Calculated properties

compound & space group & case & method & remark & result \\
\hline
hafnium osmium palladium phosphide Hf₂OsPdP₂ & P4̄m2 & - & DFT (PBEsol) & without LO-TO splitting & top zone-centre optical mode 293 cm⁻¹ \\
nickel monophosphide & Cmcm & - & DFT (PBEsol) & - & minimum optical phonon frequency ω_min at the Γ point (imaginary modes negative) 77.62 cm⁻¹ \\
Si₂C₃ & I4̄m2 & P = 10 GPa & PET-OMat-S (machine-learned potential) & - & volume per atom 9.2 Å³/atom \\
diyttrium carbide & Cmcm & - & optPBE-vdW & - & E_form -0.34 eV/atom \\
YMg(110) on top of Te(101̄0) & - & - & r²SCAN+rVV10 & this method failed a lab check: work of separation & work of separation 2.37 J m⁻² \\
silver tricyanomethanide & Ima2 & - & HSE06+BSE & - & E_B of the lowest-lying direct exciton 2.001 eV; E_opt (first bright exciton) 4.078 eV; real part of the complex refractive index at 589 nm with excitonic effects 2.006 \\
ordered W₀.₅Mo₀.₅Se₂ & Pm & - & the RPA on parting layers (on PBEsol's orbitals, with r²SCAN+rVV10's spacing and relaxation) & - & ACFDT-RPA exfoliation energy E_exf 21.4 meV Å⁻² \\
NaLiAu2Pb2Te4 & P2 & -2% uniaxial strain along [100] & PET-OMat-S (machine-learned potential) & - & minimum optical phonon frequency ω_min at the Γ point (imaginary modes negative) 24.20 cm⁻¹ \\
Ag₆SnSO₈ & I4₁/amd & ε_biax = -1% in the (110) plane & DFT (PBEsol) & - & volume per atom 14.0 Å³/atom \\
rubidium erbium vanadium oxide Rb₃ErV₂O₈ & P3̄m1 & - & TM & not the ground state & magnetization M 0.21 μ_B/atom \\
CaIrGaAl3 & Pmma & - & r2SCAN meta-GGA & - & first-neighbor distance r(Ir–Al) 2.37 angstrom; first-neighbor distance r(Ir–Ga) 2.71 angstrom; first-neighbor distance r(Ca–Ir) 2.94 angstrom \\
intermetallic NbCo₂Ir & Cmcm & - & r2SCAN meta-GGA & - & (ρλ)_max (worst transport axis) 21.2 ×10⁻¹⁶ Ω m² \\
ZrTiN₂O & C2/m & - & DFT-LDA & doubtful: it includes the strain energy of another functional's geometry & E_form -2.43 eV/atom \\
strontium yttrium rhodium oxide Sr₃YRhO₆ & R3̄c & Y 3d5/2 core-level photoemission & HSE06 hybrid DFT & - & E_B measured from E_VBM 153.76 eV \\
Fe6Co3Pt4Ni3 & Cmmm & Al substituting for Fe (next to 2 Co, 4 Fe, 2 Ni and 4 Pt), 1 in 12 & SOGGA11 & - & average DOS within approximately ±0.4 eV of the Fermi level 0.969 states/eV per atom; spin polarization around the Fermi energy -43.82 %; M_tot per cell 46.47 μB; maximum spin magnetic moment on a single atom 2.792 μB \\
ordered AgTe₀.₅S₀.₅ & P2₁ & - & r²SCAN shifted to the HSE06 gap & - & long-wavelength limit of the optical refractive index n_∞ 3.14; optical permittivity ε_opt 9.89; 589 nm refractive index 3.94; long-wavelength refractive-index anisotropy 0.292; birefringence value (Δn) at λ = 589 nm 0.816; optical absorption edge at 1 μm⁻¹ (direct transitions only) 1.63 eV \\
Li₂CdGeSe₄ & I4̄2m & - & PBEsol+D3 & - & m_e* 0.39 m_e \\
LiSbO₂ & P4/nmm & - & rev-vdW-DF2 & - & k at 193 nm 1.280 \\
strontium iridium tin antimonide SrIr₂SnSb & P4/nmm & - & r2SCAN meta-GGA & - & calculated band gap 0.00 eV \\
strontium lanthanum copper sulfide SrLaCuS₃ & Cmcm & - & HSE06 hybrid DFT & - & onset energy of strong light absorption (abs. coeff. 10/μm) 3.826 eV; reflectance (589 nm) 18.76 %; 589 nm refractive index 2.528; k at 589 nm 0.000; 193 nm refractive index 2.549; k at 193 nm 1.075 \\
Ni2Rh2Ga3Sn2 & P4/nmm & - & r2SCAN meta-GGA & - & volume per atom 15.3 Å³/atom \\
Sn2OF2 & C2/m & (110) surface, ending in F over Sn & r²SCAN+rVV10 & - & directionally averaged tensile surface stress 0.1 N/m \\
cadmium beryllium selenide CdBeSe₂ & Pna2₁ & Li replacing Cd & r²SCAN with HSE06 band edges & further charges may be stable & unpaired electron count at charge 0 1; unpaired electron count at charge -1 0.00 \\
intermetallic Ta₃VRu₄ & Pmmm & - & r2SCAN meta-GGA & - & partial DOS of Ta 5d states at E_F per eV and Ta atom 0.51; partial DOS of V 3d states at E_F per eV and V atom 0.94; partial DOS of Ru 4d states at E_F per eV and Ru atom 0.58 \\
tetraberyllium boride & P4/nmm & - & BEEF-vdW & - & second-order elastic constant C33 300 GPa; second-order elastic constant C44 183 GPa; second-order elastic constant C66 108 GPa \\
C₁₂H₇CuN₆O₂ & P2₁ & - & r²SCAN+rVV10 & - & elastic tensor component C11 20.9 GPa; elastic tensor component C12 14.2 GPa; elastic tensor component C13 15.3 GPa; elastic tensor component C22 20.6 GPa; elastic tensor component C23 7.4 GPa; elastic tensor component C33 37.0 GPa \\
SrO2 & Pnma & holes & r²SCAN with spin–orbit coupling & - & thermopower S with 1e+18 carriers/cm³ at 900 K 850 uV/K; thermopower S with 1e+19 carriers/cm³ at 900 K 651 uV/K; thermopower S with 1e+20 carriers/cm³ at 900 K 453 uV/K; thermopower S with 1e+21 carriers/cm³ at 900 K 258 uV/K \\
BaZn5 & Cmcm & Ca substituting for Ba, 1 in 4 & HSE06 hybrid DFT & - & average DOS within approximately ±0.4 eV of the Fermi level 0.345 states/eV per atom \\
TaCl4 & C2/m & at 600 K & r²SCAN+rVV10 & - & median MFP of heat-carrying phonons 8.0 nm; median v_g of heat-carrying phonons 2.2 km s⁻¹; median lifetime of the phonons responsible for heat conduction 3.2 ps \\
PbBi₂Te₄/Bi₂Te₂S vdW heterojunction & - & - & r²SCAN+rVV10 & - & interface binding energy 14.32 meV Å⁻²; interface spacing 3.581 angstrom \\
Cs2CaBr4 & I4/mmm & - & r²SCAN+rVV10 shifted to the HSE06 gap & - & long-wavelength limit of the optical refractive index n_∞ 1.68; optical permittivity ε_opt 2.83; 589 nm refractive index 1.71; long-wavelength refractive-index anisotropy 0.007; birefringence value (Δn) at λ = 589 nm 0.007; Abbe number (ν_d) 36 \\
Suzuki phase Na₆CdCl₈ & - & - & r²SCAN with spin–orbit coupling & - & spin-orbit-induced spin splitting in the valence band 0.00 meV; coefficient α of the SOC-induced valence-band spin splitting 0.00 eV Å; energy separation of the spin-split conduction bands 0.00 meV; linear spin-splitting coefficient of the conduction band 0.00 eV Å \\